DFT results

Compound, Space group, Case, Functional, HSE06 rms displacement of O along one axis at 0 K [angstrom], HSE06 rms displacement of O along one axis at 298 K [angstrom]
Mg3WO6, "R-3, rhombohedral", element: O, harmonic phonons in HSE06 (as a correction to r²SCAN's), 0.0551, 0.08